Calculated properties

We ran r²SCAN+rVV10 on 1T-chromium ditelluride (CrTe2) and found that its E_above_hull is 18 meV atom⁻¹, its E_coh per atom is 3.28 eV atom⁻¹, its density of states at the Fermi level is 0.43 per eV per atom, its γ_band is 3.03 mJ/(mol K²), its density is 6.54 g cm⁻³ and its formation energy with SOC is -0.367 eV atom⁻¹.
When AgInSbSe4 (space group Imma) is calculated with r²SCAN+rVV10, the vibrational entropy at 50 K is 55.3 J/(mol K), the vibrational entropy at 100 K is 131.6 J/(mol K), the vibrational entropy at 200 K is 235.9 J/(mol K), the vibrational entropy at 298 K is 302.4 J/(mol K), the vibrational entropy at 600 K is 422.8 J/(mol K) and the vibrational entropy at 1000 K is 511.0 J/(mol K).
We ran r²SCAN, quasi-harmonic to first order, at constant pressure, with the electrons' part, if any on thortveitite (scandium pyrosilicate) (Sc2Si2O7) and found that its CP (r²SCAN, T = 300 K) is 183 J/(mol K).
We ran r²SCAN on V4ZnInC2 (space group P-6m2) and found that its E_above_hull is 9 meV atom⁻¹, its E_coh per atom is 5.15 eV atom⁻¹, its density of states at the Fermi level is 0.46 per eV per atom, its γ_band is 8.72 mJ/(mol K²) and its density is 6.76 g cm⁻³.